Calculated properties

According to r2SCAN+rVV10, Fr2RbAt3 (space group P-3m1) has an electron effective mass for density of states calculations of 0.28 mₑ, an effective density of states in the conduction band at 300 K of 3.7e+18 per cm³, a CB1–CB2 separation of 1.43 eV, an effective mass (holes) of 2.8 mₑ, an effective hole mass for density of states calculations of 4.6 mₑ and a valence-band effective DOS at 300 K of 2.5e+20 per cm³.